Ni5SiZn2 (I4/mmm) by DFT (r2SCAN) → bulk modulus 195 GPa